DFT results

When Na2Ca3Br6Cl2 (R-3m) is calculated with r2SCAN+rVV10, the electron effective mass m* is 0.41 m₀. We ran r2SCAN on CdHfN2 (I41/amd) (on the lattice of ZnHfN2) and found that its electron effective mass m* is 0.51 m₀. We ran r2SCAN+rVV10 on TlPb2LaS4 (P2/m) and found that its electron effective mass m* is 0.66 m₀. We ran PBEsol+D3 on RbAlSe2O8 (P-3m1) (at 4 GPa) and found that its electron effective mass m* is 0.48 m₀. When In4Sn3O12 (P1) is calculated with r2SCAN, the electron effective mass m* is 0.20 m₀. We ran r2SCAN+U on CoHfF6 (R-3m) and found that its electron effective mass m* is 22.00 m₀. When C12H16N2O4 (P21/c) is calculated with r2SCAN+rVV10, the electron effective mass m* is 7.90 m₀. When CsCuBrCl (Cmcm) is calculated with r2SCAN+rVV10, the electron effective mass m* is 0.35 m₀. We ran r2SCAN on KYIn2Cl6 (R3) (+1.5% shear strain between [1-100] and [0001]) (remark: doubtful) and found that its electron effective mass m* is 0.98 m₀. When ZnPtTeO6 (P42nm) is calculated with r2SCAN, the electron effective mass m* is 0.50 m₀. We ran optB88-vdW on GaAl3P2Sb2 (Amm2) (-2% uniaxial strain along [001]) and found that its electron effective mass m* is 0.14 m₀. We ran PBEsol on CaSiF6 (R-3) and found that its electron effective mass m* is 0.59 m₀. When RbKBeH4 (Cmcm) is calculated with r2SCAN, the electron effective mass m* is 0.75 m₀. When KCuPu2S4 (Cmcm) is calculated with r2SCAN, the electron effective mass m* is 3.00 m₀. We ran r2SCAN+rVV10 on Cs2RbRhCl6 (Fm-3m) and found that its electron effective mass m* is 1.20 m₀. We ran PBEsol on Lu2TeH4 (R-3m) (remark: doubtful) and found that its electron effective mass m* is 0.58 m₀. We ran PBEsol on RbKCd2Cl4Br2 (I4/mmm) and found that its electron effective mass m* is 0.21 m₀. We ran r2SCAN+rVV10 on C11H17F3N2O2 (P-1) and found that its electron effective mass m* is 3.00 m₀. We ran r2SCAN on RbHg2ScTe4 (I222) (+1.5% shear strain between [010] and [100]) and found that its electron effective mass m* is 0.59 m₀. We ran sX-LDA on face-centered cubic Ar (at 1.5 GPa) and found that its electron effective mass m* is 0.52 m₀. When Ar (solid, Fm-3m) at ambient pressure is measured, the electron mass is 0.5 m_e (from Wannier series of Xe impurity, impurity exciton spectra). We ran r2SCAN+rVV10 on CaY2Se4 (P2/m) and found that its electron effective mass m* is 0.44 m₀. When Tutton salt Tl2Ni(SO4)2·6H2O is calculated with r2SCAN+U, the electron effective mass m* is 7.00 m₀. We ran GAM on CdZn4SSe4 (R3m) and found that its electron effective mass m* is 0.10 m₀. When kaliochalcite (KCu2H3S2O10) is calculated with r2SCAN, the electron effective mass m* is 38.00 m₀.